- monoclinic Al1 Co2 Mn1 Sc2 (C2/m): PET-OMat-S (machine-learned potential) unit cell volume 177.0 Å³, number of atoms in the cell 12
- chalcopyrite AgAlSe₂: PBEsol unit cell volume 385.2 Å³, number of atoms in the cell 16
- monoclinic Mo1 Nb1 S6 Ta1 (Cm): rev-vdW-DF2 unit cell volume 345.7 Å³, number of atoms in the cell 18
- trigonal Ir11 Ru1 (P3̄m1): r²SCAN unit cell volume 169.7 Å³, number of formula units Z 1
- orthorhombic Fe5 Ir3 (Cmmm): r2SCAN+rVV10 unit cell volume (Z = 2) 209.1 Å³
- AuInSb2 (P4/mmm): r²SCAN unit cell volume 103.8 Å³, number of atoms in the cell 4
- trigonal Ge1 S6 Se2 Sn3 (P3m1): rVV10 unit cell volume (12 atoms) 284.9 Å³, volume per atom 23.74 Å³
- Cu3S2 (P-1): r²SCAN unit cell volume (20 atoms) 301.6 Å³